Task: estimate the HSEsol result for Cs2PdBr2Cl3 (space group Immm, No. 71).
Answer: net moment 0.00 μB/formula unit

Task: estimate the vdW-DF2 result for PbFeO(BO3) (space group Pnma, No. 62) (remark: in its own antiferromagnetic order).
Answer: net moment 0.00 μB/formula unit